Q: What does hybrid DFT (HSE06) give for C on Si's site next to a vacancy of Si in beta-Si3N4 (P63/m) (remark: C_Si–v_Si(-4) may not be converged; C_Si–v_Si can rearrange into a lower defect)?
A: The metastable transition level (4-/3-) above Ev is 3.26 eV and the metastable transition level (4-/3-) below Ec is 2.51 eV.